DFT results

With r²SCAN, we obtain for PdCuAl3 (P3m1) a magnitude of the Cu quadrupole coupling constant of 2.22 MHz and a frequency of the uppermost Cu NQR line of 1.11 MHz.

With r²SCAN, we obtain for ScZr2Pt (Immm) a magnitude of the Zr quadrupole coupling constant of 40.1 MHz and a frequency of the uppermost Zr NQR line of 11.7 MHz.

Calculations on InRhRuSc (Pmmm) with r²SCAN yield a magnitude of the Ru quadrupole coupling constant of 41.0 MHz, a frequency of the uppermost Ru NQR line of 11.8 MHz, a principal component of the electric field gradient at the rhodium site of -5.74 ×10²¹ V/m², an EFG asymmetry parameter η at the Rh site of 0.10, a principal component of the electric field gradient at the indium site of -5.93 ×10²¹ V/m² and an EFG asymmetry parameter η at the In site of 0.78.

With r²SCAN, we obtain for Au₆Sr₂GeSi (Pmmn) a magnitude of the Ge quadrupole coupling constant of 18.3 MHz, a frequency of the uppermost Ge NQR line of 2.90 MHz and a principal component of the electric field gradient at the silicon site of 1.10 ×10²¹ V/m².

With r2SCAN+U, we obtain for MnGaF5 (C2/c) a magnitude of the Ga quadrupole coupling constant of 23.9 MHz and a frequency of the uppermost Ga NQR line of 12.4 MHz.

Calculations on In₄Ca₃Ge₂ (P6̄2m) with r²SCAN yield a magnitude of the Ge quadrupole coupling constant of 58.6 MHz and a frequency of the uppermost Ge NQR line of 9.76 MHz.

With r²SCAN, we obtain for Ca3Pt4Ga4 (I-43m) a magnitude of the Ga quadrupole coupling constant of 47.4 MHz and a frequency of the uppermost Ga NQR line of 23.7 MHz.

Calculations on C₁₇H₁₉ClN₂Ti (P1̄) with r2SCAN+rVV10 yield a magnitude of the Cl quadrupole coupling constant of 13.5 MHz and a frequency of the uppermost Cl NQR line of 7.39 MHz.

Calculations on Au₆SrBa₂ (P6/mmm) with r²SCAN yield a magnitude of the Sr quadrupole coupling constant of 5.72 MHz and a frequency of the uppermost Sr NQR line of 0.954 MHz.